Formula  Symmetry  System  Method  Result
Ca2SnS3  Immm  -  r²SCAN  volume per atom 23.8 Å³/atom
Ba2LaInSe4  #10  -  r2SCAN+rVV10  average volume of barium atoms by Bader partitioning 28.1 Å3; average volume of lanthanum atoms by Bader partitioning 23.3 Å3; average volume of indium atoms by Bader partitioning 29.2 Å3; average volume of selenium atoms by Bader partitioning 39.0 Å3
BaSr2Ga2Al3  P63/mmc  -  r²SCAN  3p orbital population per Al atom (occupied states) 2.4; occupied Al 3p band center relative to the Fermi level -2.74 eV
CdTlP3O6  #146  -  MGGAC  electron band mass 1.02 m0
Ti2CuAg3  #187  (11-20) in-plane biaxial strain of +0.75%  r²SCAN  volume per atom 16.1 Å³/atom
LaMg2AuSn  I4mm  -  PBEsol + spin-orbit coupling  a-axis resistivity at 300 K 26 micro-ohm cm; ρ_c(300 K) 79 micro-ohm cm
MgHfN2  #62  calculated at 600 K  r²SCAN  grain-interior phonon thermal conductivity parallel to a at 100 nm grain size 4.5 W/(m K); grain-interior phonon thermal conductivity parallel to b at 100 nm grain size 9.3 W/(m K); single-grain lattice thermal conductivity κ_l (c axis, 100 nm grain) 3.3 W/(m K)
Ba3MnFe2O8  #164  -  HSE  largest absolute integrated magnetization in any Fe atomic sphere 3.58 μ_B; largest absolute integrated magnetization in any Mn atomic sphere 3.00 μ_B; largest absolute integrated magnetization in any O atomic sphere 0.25 μ_B
Ce4HfO10  R-3m  -  HSE  computed energy band gap 3.15 eV
URh3B  Pm-3m  -  r²SCAN  maximum on-site magnetic moment 2.08 μ_B; magnetization 0.33 T; unsigned degree of spin polarisation at E_F 94 %; energy of the lowest non-ferromagnetic order relative to the ferromagnetic state 59 meV per magnetic atom
K2NaSc3Se6  #8  -  MACE-MPA-0+D3(BJ) (machine-learned potential)  E_form -1.65 eV/atom
Fr2NaAlH6  #225  -  r2SCAN shifted to the HSE06 gap  refractive index in the long-wavelength limit 1.89; optical dielectric constant 3.58; n at 589 nm 1.95; Abbe number (ν_d) 22; absorption threshold for vertical transitions at α = 1 μm⁻¹ 4.28 eV; computed absorption onset relative to the band gap 1.41 eV